Formula  Space group  Method  net spin moment [μB per atom]
Co2Pt7  Fmmm  DFT-r2SCAN  0.7